Calculated properties

Task: estimate the DFT-r2SCAN result for LaPt2In3 (space group P6/mmm).
Answer: reflectance trough wavelength 480 nm and minimum reflectance of the dip 39 %